DFT results

Within GGA-PBE, tetragonal Pt3Ge in P4/mbm is found to have a net magnetic moment of 0.00 μB/atom. Within PET-MAD, quasi-harmonic to first order, on a structure that the potential relaxed and DFT didn't, tetragonal LaTcSi3 in I4mm is found to have a thermal expansion along c at 300 K by a learned potential of -13.2 10⁻⁶/K. Within r2SCAN+U, orthorhombic NiTeO4 in Pnc2 is found to have a volume of 10.8 Å³/atom. trigonal CsSb3Te2 in P-3m1 was studied in an independent-particle absorption spectrum (r2SCAN+rVV10, shifted to HSE06's gap), where its birefringence at 589 nm equals 2.202, its refractive index at 589 nm equals 4.67 and its theoretical height of the onset of absorption above the band gap equals 0.00 eV. Within HSE, rhombohedral BaPtHI in R3m is found to have a volume of 33.1 Å³/atom. Within r²SCAN, rhombohedral La2CoCrO6 in R-3 is found to have a density of 7.07 g/cm³, an energy above competing phases of 0 meV/atom and a cohesive energy of 6.18 eV/atom. NaCuFe2O4 in P21 (transition: Néel) was studied in PBE force theorem, where its Curie-Weiss temperature by the force theorem equals -1961 K, its magnon bandwidth by the force theorem equals 333 meV and its magnon speed by the force theorem equals 110.7 km/s. monoclinic KSbS2 in C2/c was studied in r2SCAN+rVV10, where its net magnetic moment equals 0.00 μB/atom. monoclinic Ba5Zr5Ge2S19 in C2/m was studied in r2SCAN+rVV10, where its density equals 4.17 g/cm³, its energy above competing phases equals 27 meV/atom and its cohesive energy equals 5.27 eV/atom. ScAlN2 in P-4m2 (-1.6% biaxial strain in the (001) plane) was studied in GGA-PBE, where its volume equals 12.4 Å³/atom. Within LDA, a nanosheet of 1T-TaS2 in P-3m1 (1-layer-thick film) is found to have a cleavage energy of 0.31 J/m2. c-BP was studied in GGA-PBEsol, where its mean lattice thermal conductivity at 300 K equals 516.0 W/(m K) and its mean lattice thermal conductivity at 300 K with a single isotope of each element equals 577.2 W/(m K). In the lab, BP (F-43m) shows a thermal conductivity of 500 W/(m K) (cubic, 298 K).